Computed values

4H-SiC (space group P63mc)
functional: DFT-r2SCAN
F_vib(50 K): 112 meV atom⁻¹
F_vib(100 K): 112 meV atom⁻¹
F_vib(200 K): 110 meV atom⁻¹
F_vib(298 K): 104 meV atom⁻¹
F_vib(600 K): 58 meV atom⁻¹
F_vib(1000 K): -51 meV atom⁻¹

ZnNi₃O₄ (space group I4/mmm, No. 139)
functional: r2SCAN+U
calculated density: 6.83 g/cm³
formation energy ΔE_cp relative to the most competing phases: 28 meV atom⁻¹

SrMg₃Ir₂ (space group P6/mmm, No. 191)
functional: DFT-r2SCAN
CIE 1976 lightness: 78
redness (a*): -1
CIELAB b* (+ yellow, − blue): 2
CIELAB chroma C*: 2

LaGdO₃ (space group Pnma, No. 62)
functional: DFT-r2SCAN
electron effective mass for density of states calculations: 10 m0
electron effective density of states (Nc) at 300 K: 8.2e+20 cm⁻³
energy difference from the first conduction band to the next with the same spin: 0.00 eV
hole mass: 3.7 m0
valence band DOS mass: 3.9 m0
effective density of states in the valence band at 300 K: 1.9e+20 cm⁻³

2D heterostructure MoₓW₁₋ₓS₂ (x = 0.5)/WS₂
functional: r2SCAN+rVV10
E_b: 17.9 meV Å⁻²
interface spacing: 3.41 Å
dipole-induced potential step at the interface: -0.00825 eV

CoAg4Al3 (space group Pm), on the lattice of CoAg4Cu3
functional: DFT-HSE06
density of electronic states g(E) within roughly 0.4 eV on either side of the Fermi level: 0.259 states/eV per atom
maximum spin magnetic moment on a single atom: 1.682 μB

GaSb/In₀.₅₆₂₅Al₀.₀₆₂₅Ga₀.₃₇₅As heterojunction, strained to In₀.₅₆₂₅Al₀.₀₆₂₅Ga₀.₃₇₅As (001)
functional: HSE06+SOC
electron barrier from GaSb into In₀.₅₆₂₅Al₀.₀₆₂₅Ga₀.₃₇₅As: -0.834 eV
hole barrier from GaSb into In₀.₅₆₂₅Al₀.₀₆₂₅Ga₀.₃₇₅As: 0.867 eV
computed bandgap of GaSb: 0.653 eV
computed bandgap of In₀.₅₆₂₅Al₀.₀₆₂₅Ga₀.₃₇₅As: 0.686 eV

BaMnOsO₆ (space group P312, No. 149), ε_biax = -3% in the (0001) plane
functional: SevenNet-0 (machine-learned potential)
E_strain: 13.57 meV atom⁻¹
half-trace of the in-plane stress tensor (compression negative): -4.585 GPa